Simulation summary

Ta5TiC6 (Cmmm); PBE; cell volume: 265.2 Å³; number of atoms in the cell: 24
zinc-blende HgTe; LDA; cell volume (8 atoms): 265.8 Å³
GaAl2P2Sb (I-4m2); MS2; cell volume (Z = 2): 276.6 Å³
FeRuSc2O6 (R3); WC; cell volume (hexagonal axes): 324.8 Å³; number of formula units Z: 3; volume per atom: 10.83 Å³
ScHf2Ir2PdBiSb2 (Imm2); r2SCAN; cell volume (Z = 2): 384.5 Å³
Ga2Mg6Ca (C2/m); r2SCAN; cell volume: 427.7 Å³; number of formula units Z: 2
AlZnIr2Fe2Ti2 (P-4m2); r2SCAN; cell volume: 107.3 Å³; number of formula units Z: 1
Bi2Sr6AsN (Fm-3m); r2SCAN+rVV10; cell volume (Z = 4): 1326 Å³
full-Heusler SnCo2Ta; MACE-MPA-0 (machine-learned potential); cell volume: 228.7 Å³; number of atoms in the cell: 16; volume per atom: 14.29 Å³
AgHSe (Cc); r2SCAN (remark: doubtful: it relaxed to a cell whose proportions differ from the given one's by over 8%); cell volume (Z = 4): 240.1 Å³; volume per atom: 20.01 Å³
wurtzite AlP (P63mc); r2SCAN+D3(BJ); cell volume: 81.37 Å³; number of atoms in the cell: 4
NiS2O7 (C2); r2SCAN+U; cell volume: 235.0 Å³; number of formula units Z: 2; volume per atom: 11.75 Å³
Ga2Zn2ScTh (P-3m1); r2SCAN; cell volume: 116.5 Å³; number of atoms in the cell: 6
GaPr4La2Li2 (I4/mmm); PBEsol; cell volume (Z = 2): 517.1 Å³; volume per atom: 28.73 Å³
α-GaPO4 (P3121); r2SCAN+rVV10; cell volume: 224.3 Å³; number of atoms in the cell: 18
In3Se (Cmmm); r2SCAN+rVV10; cell volume (8 atoms): 212.2 Å³
NaLi3H8O4Cl4 (C2/m); SevenNet-0 (machine-learned potential); cell volume: 491.2 Å³; number of formula units Z: 2
BiNa2SbSe4 (I-4m2); r2SCAN+rVV10; cell volume: 404.3 Å³; number of atoms in the cell: 16; volume per atom: 25.27 Å³
SnZnCl6 (R-3); HSE06; cell volume (hexagonal axes): 566.3 Å³; number of atoms in the cell: 24
Au4Cu4K (Cmmm); r2SCAN+rVV10; cell volume (Z = 2): 325.3 Å³
NbS3-I; GFN1-xTB (tight binding) (remark: doubtful); cell volume (16 atoms): 259.6 Å³
Fe2LaP2 (I4/mmm); PBE; cell volume (10 atoms): 159.2 Å³; volume per atom: 15.92 Å³
CaMg5Y4 (P4/mmm); r2SCAN+D3(BJ); cell volume: 278.1 Å³; number of atoms in the cell: 10
RuI3 (P63/mcm); r2SCAN+D3(BJ); cell volume: 260.7 Å³; number of formula units Z: 2